DFT results

LiPd(101̄0)/MgO(100) interface by r²SCAN+rVV10 => shortest nearest-neighbor distance across the interface 1.99 Å